According to DFT-r2SCAN, Sc4RuIr2Sn (R-3m, No. 166) has a field gradient Vzz (Ru) of 2.71 ×10²¹ V/m², a field gradient's asymmetry (Ru) of 0.00, a quadrupole coupling size (Ru) of 30.2 MHz, a highest NQR line (Ru) of 9.06 MHz, a field gradient Vzz (Sn) of -0.07 ×10²¹ V/m² and a field gradient's asymmetry (Sn) of 0.00. At the DFT-r2SCAN level, V2Co2GaSb (I-42d, No. 122) shows a field gradient Vzz (V) of 1.15 ×10²¹ V/m², a field gradient's asymmetry (V) of 0.99, a quadrupole coupling size (V) of 1.45 MHz, a highest NQR line (V) of 0.277 MHz, a field gradient Vzz (Co) of 2.41 ×10²¹ V/m² and a field gradient's asymmetry (Co) of 0.88. According to DFT-r2SCAN, PrCoGe (P4/nmm) has a field gradient Vzz (Co) of -2.37 ×10²¹ V/m², a field gradient's asymmetry (Co) of 0.29, a quadrupole coupling size (Co) of 24.0 MHz, a highest NQR line (Co) of 5.11 MHz, a field gradient Vzz (Ge) of 1.23 ×10²¹ V/m² and a field gradient's asymmetry (Ge) of 0.65. According to DFT-r2SCAN, MgFe4Rh5 (P4/mmm) has a field gradient Vzz (Mg) of -0.03 ×10²¹ V/m².